Computed values

r2SCAN predicts that RbNb2WRe3Te6 in Pm has a ρ of 7.46 g cm⁻³ and a cohesive energy of the solid of 4.87 eV per atom.
r2SCAN predicts that U2V in P6/mmm has a ρ of 17.11 g cm⁻³, an E<sub>hull</sub> (compound itself excluded from the hull) of -89 meV/atom, a cohesive energy of the solid of 5.29 eV per atom and a density of states at the Fermi energy of 1.10 per eV per atom.
r2SCAN gives Sr<sub>4</sub>Ti<sub>2</sub>Sb<sub>2</sub>O<sub>11</sub> in I4/m a ρ of 5.59 g cm⁻³ and a cohesive energy of the solid of 5.58 eV per atom.
r2SCAN gives KCaH<sub>3</sub> in Pnma a ρ of 1.56 g cm⁻³, an E<sub>hull</sub> (compound itself excluded from the hull) of 34 meV/atom and a cohesive energy of the solid of 2.47 eV per atom.
r2SCAN gives BeSiO3 in Ibam a ρ of 2.69 g cm⁻³, an E<sub>hull</sub> (compound itself excluded from the hull) of 28 meV/atom and a cohesive energy of the solid of 6.38 eV per atom.
r2SCAN predicts that YCuCdP<sub>2</sub> in P3m1 has a ρ of 5.46 g cm⁻³, an E<sub>hull</sub> (compound itself excluded from the hull) of 14 meV/atom, a cohesive energy of the solid of 3.99 eV per atom and a density of states at the Fermi energy of 0.02 per eV per atom.
r2SCAN predicts that CsCu<sub>2</sub>Br<sub>3</sub> in Cmcm has a ρ of 4.71 g cm⁻³, an E<sub>hull</sub> (compound itself excluded from the hull) of 0 meV/atom and a cohesive energy of the solid of 3.02 eV per atom.
PBEsol predicts that LiGe<sub>2</sub>N<sub>3</sub> in Cmc2<sub>1</sub> has a ρ of 4.85 g cm⁻³.
r2SCAN predicts that Ba<sub>2</sub>Mn<sub>2</sub>O<sub>5</sub> in C2 has a ρ of 5.98 g cm⁻³ and a cohesive energy of the solid of 5.31 eV per atom.
r2SCAN+rVV10 predicts that CsPbH3 in Pm-3m has a ρ of 5.87 g cm⁻³, an E<sub>hull</sub> (compound itself excluded from the hull) of 171 meV/atom, a cohesive energy of the solid of 2.17 eV per atom and a density of states at the Fermi energy of 0.01 per eV per atom.
PBE predicts that FeSiS in P21/c has a ρ of 4.86 g cm⁻³, an E<sub>hull</sub> (compound itself excluded from the hull) of 178 meV/atom and a cohesive energy of the solid of 4.57 eV per atom.
r2SCAN+rVV10 gives AgInF4 in I-4m2 a ρ of 4.64 g cm⁻³ and a cohesive energy of the solid of 3.77 eV per atom.
r2SCAN predicts that FeNiAs in P-62m has a ρ of 8.14 g cm⁻³.
r2SCAN+U gives Li<sub>3</sub>Co<sub>2</sub>O<sub>5</sub> in P-1 a ρ of 4.57 g cm⁻³ and an E<sub>hull</sub> (compound itself excluded from the hull) of 7 meV/atom.
PBE predicts that cubic antiperovskite K<sub>3</sub>OI has a ρ of 2.78 g cm⁻³, an E<sub>hull</sub> (compound itself excluded from the hull) of -8 meV/atom and a cohesive energy of the solid of 2.66 eV per atom.
r2SCAN+rVV10 predicts that CuReO4 in Cmcm has a ρ of 6.65 g cm⁻³ and a cohesive energy of the solid of 5.35 eV per atom. In the lab, CuReO4 (phase not stated) shows a density of 5.7 g/cm³.